Computed values

compound, symmetry, system, functional, result, experiment
ZnMgSSe, #156, at a pressure of 1.5 GPa, HSE06@PBE, theoretical smallest direct gap 2.806 eV, -
α-elemental tin, #227, "(001) biaxial strain, ε = +1.5%", PET-OMAD-S (machine-learned potential), E(ε) − E(0) 2.617 meV per atom; direction-averaged in-plane stress σ_ip (positive for tension) 0.775 GPa, -
RuNbB3, #63, "wavelength: 450, thickness: 10", PBEsol, "total solar absorptance of a smooth, flat surface 41 %; luminous transmittance in daylight (10 nm film) 17 %; width of the spectral range with hyperbolic behavior 0.00 eV; reflectance difference between polarizations at 450 nm 9 points", -
beta-Fe2O(PO4), I41/amd, -, r2SCAN+rVV10, density ρ 4.17 g/cm³; formation energy with respect to competing phases -37 meV per atom; E_coh 5.49 eV/atom; electronic density of states at the Fermi level N(E_F) 0.10 per eV per atom, "Fe2O(PO4) (α, Pnma): density = 4.039 g/cm³ (single crystal)"
BiLaS3, #62, -, PBE, density ρ 5.79 g/cm³; formation energy with respect to competing phases 18 meV per atom, -
rock salt scandium monophosphide, -, -, r2SCAN, total EPC strength λ 0.102; electron mean free path at 300 K 33.77 nm, -
Re3V, #223, -, PBE, E_f 0.01 eV/atom, -
Mo2W2S5Se3, -, 2D sheet, HSE06@PBE, theoretical smallest direct gap 2.121 eV, -